DFT results

Within r2SCAN meta-GGA, La2MnTiS6 (space group P21/c) is found to have an entropy of lattice vibrations at 50 K of 34 J/(mol K), an entropy of lattice vibrations at 100 K of 105 J/(mol K), an entropy of lattice vibrations at 200 K of 231 J/(mol K), an entropy of lattice vibrations at 298 K of 320 J/(mol K), an entropy of lattice vibrations at 600 K of 487 J/(mol K) and an entropy of lattice vibrations at 1000 K of 613 J/(mol K).
Within r2SCAN meta-GGA, Ba4LaRu3O12 (space group C2/m) is found to have an entropy of lattice vibrations at 50 K of 62 J/(mol K), an entropy of lattice vibrations at 100 K of 174 J/(mol K), an entropy of lattice vibrations at 200 K of 372 J/(mol K), an entropy of lattice vibrations at 298 K of 524 J/(mol K), an entropy of lattice vibrations at 600 K of 838 J/(mol K) and an entropy of lattice vibrations at 1000 K of 1084 J/(mol K).
Ba4AgSb3O12 (space group Im-3m) was studied in r2SCAN meta-GGA, where its entropy of lattice vibrations at 50 K equals 52 J/(mol K), its entropy of lattice vibrations at 100 K equals 172 J/(mol K), its entropy of lattice vibrations at 200 K equals 378 J/(mol K), its entropy of lattice vibrations at 298 K equals 534 J/(mol K), its entropy of lattice vibrations at 600 K equals 848 J/(mol K) and its entropy of lattice vibrations at 1000 K equals 1094 J/(mol K).
Within r2SCAN meta-GGA, Ca8N4Se (space group F-43m) is found to have an entropy of lattice vibrations at 50 K of 29 J/(mol K), an entropy of lattice vibrations at 100 K of 98 J/(mol K), an entropy of lattice vibrations at 200 K of 239 J/(mol K), an entropy of lattice vibrations at 298 K of 347 J/(mol K), an entropy of lattice vibrations at 600 K of 559 J/(mol K) and an entropy of lattice vibrations at 1000 K of 722 J/(mol K).
Within r2SCAN meta-GGA, lutetium niobate (LuNbO4) (space group C2/m) is found to have an entropy of lattice vibrations at 50 K of 9.6 J/(mol K), an entropy of lattice vibrations at 100 K of 33.6 J/(mol K), an entropy of lattice vibrations at 200 K of 84.0 J/(mol K), an entropy of lattice vibrations at 298 K of 126.0 J/(mol K), an entropy of lattice vibrations at 600 K of 216.0 J/(mol K) and an entropy of lattice vibrations at 1000 K of 288.6 J/(mol K).
Within r2SCAN meta-GGA, MgTiN2 (space group Pnma) is found to have an entropy of lattice vibrations at 50 K of 1.2 J/(mol K), an entropy of lattice vibrations at 100 K of 8.0 J/(mol K), an entropy of lattice vibrations at 200 K of 31.2 J/(mol K), an entropy of lattice vibrations at 298 K of 55.6 J/(mol K), an entropy of lattice vibrations at 600 K of 112.8 J/(mol K) and an entropy of lattice vibrations at 1000 K of 160.4 J/(mol K).
Within r2SCAN+U, LiMoO2 (space group R-3m) is found to have an entropy of lattice vibrations at 50 K of 3.6 J/(mol K), an entropy of lattice vibrations at 100 K of 15.6 J/(mol K), an entropy of lattice vibrations at 200 K of 46.4 J/(mol K), an entropy of lattice vibrations at 298 K of 74.4 J/(mol K), an entropy of lattice vibrations at 600 K of 135.2 J/(mol K) and an entropy of lattice vibrations at 1000 K of 184.4 J/(mol K).
Within r2SCAN+U, Sr6Mn5O15 (space group R32) is found to have an entropy of lattice vibrations at 50 K of 42 J/(mol K), an entropy of lattice vibrations at 100 K of 153 J/(mol K), an entropy of lattice vibrations at 200 K of 377 J/(mol K), an entropy of lattice vibrations at 298 K of 564 J/(mol K), an entropy of lattice vibrations at 600 K of 959 J/(mol K) and an entropy of lattice vibrations at 1000 K of 1279 J/(mol K).
iron(II) tantalate (FeTa2O6) (space group P42/mnm) was studied in r2SCAN+U, where its entropy of lattice vibrations at 50 K equals 14.4 J/(mol K), its entropy of lattice vibrations at 100 K equals 46.8 J/(mol K), its entropy of lattice vibrations at 200 K equals 117.9 J/(mol K), its entropy of lattice vibrations at 298 K equals 180.0 J/(mol K), its entropy of lattice vibrations at 600 K equals 314.1 J/(mol K) and its entropy of lattice vibrations at 1000 K equals 423.0 J/(mol K).
Within r2SCAN meta-GGA, wurtzite CdO (space group P63mc) is found to have an entropy of lattice vibrations at 50 K of 9.6 J/(mol K), an entropy of lattice vibrations at 100 K of 22.2 J/(mol K), an entropy of lattice vibrations at 200 K of 43.0 J/(mol K), an entropy of lattice vibrations at 298 K of 58.8 J/(mol K), an entropy of lattice vibrations at 600 K of 90.8 J/(mol K) and an entropy of lattice vibrations at 1000 K of 115.6 J/(mol K). As measured, CdO (fcc, Fm-3m) has a standard entropy of 54.8 J/(mol K) (298 K).
Cu2HgSnSe2S2 (space group Fmm2) was studied in r2SCAN meta-GGA, where its entropy of lattice vibrations at 50 K equals 56.0 J/(mol K), its entropy of lattice vibrations at 100 K equals 128.8 J/(mol K), its entropy of lattice vibrations at 200 K equals 237.6 J/(mol K), its entropy of lattice vibrations at 298 K equals 311.2 J/(mol K), its entropy of lattice vibrations at 600 K equals 446.4 J/(mol K) and its entropy of lattice vibrations at 1000 K equals 547.2 J/(mol K).
Within r2SCAN meta-GGA, RuAsP (space group Pmn21) is found to have an entropy of lattice vibrations at 50 K of 2.4 J/(mol K), an entropy of lattice vibrations at 100 K of 14.7 J/(mol K), an entropy of lattice vibrations at 200 K of 45.0 J/(mol K), an entropy of lattice vibrations at 298 K of 69.3 J/(mol K), an entropy of lattice vibrations at 600 K of 117.9 J/(mol K) and an entropy of lattice vibrations at 1000 K of 155.1 J/(mol K).
Sr2ZnRhO6 (space group P21/c) was studied in r2SCAN meta-GGA, where its entropy of lattice vibrations at 50 K equals 18 J/(mol K), its entropy of lattice vibrations at 100 K equals 67 J/(mol K), its entropy of lattice vibrations at 200 K equals 162 J/(mol K), its entropy of lattice vibrations at 298 K equals 238 J/(mol K), its entropy of lattice vibrations at 600 K equals 395 J/(mol K) and its entropy of lattice vibrations at 1000 K equals 518 J/(mol K).
Bi2MgMnO6 (space group R3) was studied in r2SCAN+U, where its entropy of lattice vibrations at 50 K equals 21 J/(mol K), its entropy of lattice vibrations at 100 K equals 61 J/(mol K), its entropy of lattice vibrations at 200 K equals 144 J/(mol K), its entropy of lattice vibrations at 298 K equals 216 J/(mol K), its entropy of lattice vibrations at 600 K equals 369 J/(mol K) and its entropy of lattice vibrations at 1000 K equals 491 J/(mol K).
GaRuSbO6 (space group P42nm) was studied in r2SCAN meta-GGA, where its entropy of lattice vibrations at 50 K equals 4.5 J/(mol K), its entropy of lattice vibrations at 100 K equals 26.1 J/(mol K), its entropy of lattice vibrations at 200 K equals 85.5 J/(mol K), its entropy of lattice vibrations at 298 K equals 142.2 J/(mol K), its entropy of lattice vibrations at 600 K equals 271.8 J/(mol K) and its entropy of lattice vibrations at 1000 K equals 379.8 J/(mol K).
Ba2CaMgAl2F14 (space group C2/c) was studied in r2SCAN meta-GGA, where its entropy of lattice vibrations at 50 K equals 34 J/(mol K), its entropy of lattice vibrations at 100 K equals 122 J/(mol K), its entropy of lattice vibrations at 200 K equals 306 J/(mol K), its entropy of lattice vibrations at 298 K equals 454 J/(mol K), its entropy of lattice vibrations at 600 K equals 766 J/(mol K) and its entropy of lattice vibrations at 1000 K equals 1012 J/(mol K).
Ba2ReO5 (space group Pnma) was studied in r2SCAN meta-GGA, where its entropy of lattice vibrations at 50 K equals 24.8 J/(mol K), its entropy of lattice vibrations at 100 K equals 72.0 J/(mol K), its entropy of lattice vibrations at 200 K equals 151.2 J/(mol K), its entropy of lattice vibrations at 298 K equals 212.0 J/(mol K), its entropy of lattice vibrations at 600 K equals 336.0 J/(mol K) and its entropy of lattice vibrations at 1000 K equals 434.4 J/(mol K).
Within r2SCAN meta-GGA, potassium calcium fluoride (KCaF3) (space group Pnma) is found to have an entropy of lattice vibrations at 50 K of 15.0 J/(mol K), an entropy of lattice vibrations at 100 K of 49.0 J/(mol K), an entropy of lattice vibrations at 200 K of 108.5 J/(mol K), an entropy of lattice vibrations at 298 K of 151.0 J/(mol K), an entropy of lattice vibrations at 600 K of 233.5 J/(mol K) and an entropy of lattice vibrations at 1000 K of 296.0 J/(mol K).
Zn4O3S (space group I-42m) was studied in r2SCAN meta-GGA, where its entropy of lattice vibrations at 50 K equals 16.8 J/(mol K), its entropy of lattice vibrations at 100 K equals 55.2 J/(mol K), its entropy of lattice vibrations at 200 K equals 131.2 J/(mol K), its entropy of lattice vibrations at 298 K equals 192.0 J/(mol K), its entropy of lattice vibrations at 600 K equals 318.4 J/(mol K) and its entropy of lattice vibrations at 1000 K equals 416.8 J/(mol K).
AgSe2O5 (space group C2/c) was studied in r2SCAN+rVV10, where its entropy of lattice vibrations at 50 K equals 24.8 J/(mol K), its entropy of lattice vibrations at 100 K equals 64.0 J/(mol K), its entropy of lattice vibrations at 200 K equals 134.4 J/(mol K), its entropy of lattice vibrations at 298 K equals 191.2 J/(mol K), its entropy of lattice vibrations at 600 K equals 311.2 J/(mol K) and its entropy of lattice vibrations at 1000 K equals 408.0 J/(mol K).
Within r2SCAN meta-GGA, Mg3Nb2O8 (space group Cmce) is found to have an entropy of lattice vibrations at 50 K of 9 J/(mol K), an entropy of lattice vibrations at 100 K of 43 J/(mol K), an entropy of lattice vibrations at 200 K of 136 J/(mol K), an entropy of lattice vibrations at 298 K of 222 J/(mol K), an entropy of lattice vibrations at 600 K of 412 J/(mol K) and an entropy of lattice vibrations at 1000 K of 568 J/(mol K).
alpha-Na2PtO3 (space group C2/c) was studied in r2SCAN meta-GGA, where its entropy of lattice vibrations at 50 K equals 6.0 J/(mol K), its entropy of lattice vibrations at 100 K equals 25.2 J/(mol K), its entropy of lattice vibrations at 200 K equals 72.6 J/(mol K), its entropy of lattice vibrations at 298 K equals 114.6 J/(mol K), its entropy of lattice vibrations at 600 K equals 206.4 J/(mol K) and its entropy of lattice vibrations at 1000 K equals 279.6 J/(mol K).
Within r2SCAN meta-GGA, ScIr3Si7 (space group R-3c) is found to have an entropy of lattice vibrations at 50 K of 13 J/(mol K), an entropy of lattice vibrations at 100 K of 63 J/(mol K), an entropy of lattice vibrations at 200 K of 174 J/(mol K), an entropy of lattice vibrations at 298 K of 262 J/(mol K), an entropy of lattice vibrations at 600 K of 439 J/(mol K) and an entropy of lattice vibrations at 1000 K of 575 J/(mol K).
low-temperature germanium disulfide (GeS2) (space group Fdd2) was studied in r2SCAN+rVV10, where its entropy of lattice vibrations at 50 K equals 12.0 J/(mol K), its entropy of lattice vibrations at 100 K equals 31.2 J/(mol K), its entropy of lattice vibrations at 200 K equals 63.6 J/(mol K), its entropy of lattice vibrations at 298 K equals 88.2 J/(mol K), its entropy of lattice vibrations at 600 K equals 136.8 J/(mol K) and its entropy of lattice vibrations at 1000 K equals 174.3 J/(mol K). In the lab, it shows a standard entropy of 87.4 J/(mol K) (orthorhombic, 298 K).
Sr4MgFe2O6S2 (space group P-4m2) was studied in r2SCAN meta-GGA, where its entropy of lattice vibrations at 50 K equals 22 J/(mol K), its entropy of lattice vibrations at 100 K equals 98 J/(mol K), its entropy of lattice vibrations at 200 K equals 250 J/(mol K), its entropy of lattice vibrations at 298 K equals 370 J/(mol K), its entropy of lattice vibrations at 600 K equals 609 J/(mol K) and its entropy of lattice vibrations at 1000 K equals 795 J/(mol K).
TiP2O6F2 (space group P-3) was studied in r2SCAN+rVV10, where its entropy of lattice vibrations at 50 K equals 13 J/(mol K), its entropy of lattice vibrations at 100 K equals 46 J/(mol K), its entropy of lattice vibrations at 200 K equals 118 J/(mol K), its entropy of lattice vibrations at 298 K equals 180 J/(mol K), its entropy of lattice vibrations at 600 K equals 327 J/(mol K) and its entropy of lattice vibrations at 1000 K equals 453 J/(mol K).
Ca5SeS4 (space group C2/m) was studied in r2SCAN meta-GGA, where its entropy of lattice vibrations at 50 K equals 16 J/(mol K), its entropy of lattice vibrations at 100 K equals 79 J/(mol K), its entropy of lattice vibrations at 200 K equals 203 J/(mol K), its entropy of lattice vibrations at 298 K equals 292 J/(mol K), its entropy of lattice vibrations at 600 K equals 460 J/(mol K) and its entropy of lattice vibrations at 1000 K equals 586 J/(mol K).
Within r2SCAN+rVV10, Sr5P4 (space group Cmce) is found to have an entropy of lattice vibrations at 50 K of 36.0 J/(mol K), an entropy of lattice vibrations at 100 K of 113.4 J/(mol K), an entropy of lattice vibrations at 200 K of 236.7 J/(mol K), an entropy of lattice vibrations at 298 K of 319.5 J/(mol K), an entropy of lattice vibrations at 600 K of 471.6 J/(mol K) and an entropy of lattice vibrations at 1000 K of 585.0 J/(mol K).
strontium triarsenide (SrAs3) (space group C2/m) was studied in r2SCAN+rVV10, where its entropy of lattice vibrations at 50 K equals 20.0 J/(mol K), its entropy of lattice vibrations at 100 K equals 57.6 J/(mol K), its entropy of lattice vibrations at 200 K equals 114.0 J/(mol K), its entropy of lattice vibrations at 298 K equals 151.2 J/(mol K), its entropy of lattice vibrations at 600 K equals 219.2 J/(mol K) and its entropy of lattice vibrations at 1000 K equals 269.6 J/(mol K).
Within r2SCAN+rVV10, PtGeS3 (space group C2/m) is found to have an entropy of lattice vibrations at 50 K of 16.5 J/(mol K), an entropy of lattice vibrations at 100 K of 45.5 J/(mol K), an entropy of lattice vibrations at 200 K of 99.0 J/(mol K), an entropy of lattice vibrations at 298 K of 140.0 J/(mol K), an entropy of lattice vibrations at 600 K of 221.0 J/(mol K) and an entropy of lattice vibrations at 1000 K of 283.5 J/(mol K).
Within r2SCAN+rVV10, Cs2GaSb2 (space group Pnma) is found to have an entropy of lattice vibrations at 50 K of 67.0 J/(mol K), an entropy of lattice vibrations at 100 K of 132.0 J/(mol K), an entropy of lattice vibrations at 200 K of 210.5 J/(mol K), an entropy of lattice vibrations at 298 K of 258.5 J/(mol K), an entropy of lattice vibrations at 600 K of 344.5 J/(mol K) and an entropy of lattice vibrations at 1000 K of 408.0 J/(mol K).
ZnNiP4O12 (space group C2/c) was studied in r2SCAN+U, where its entropy of lattice vibrations at 50 K equals 18 J/(mol K), its entropy of lattice vibrations at 100 K equals 68 J/(mol K), its entropy of lattice vibrations at 200 K equals 182 J/(mol K), its entropy of lattice vibrations at 298 K equals 283 J/(mol K), its entropy of lattice vibrations at 600 K equals 517 J/(mol K) and its entropy of lattice vibrations at 1000 K equals 724 J/(mol K).